DFT results

formula  symmetry  theory  instantaneous local moment √⟨m_z²⟩ from DMFT for the frontier bands [μ_B]
VGaO3  P6_3/mmc  r2SCAN+DMFT on the frontier bands at 600 K  2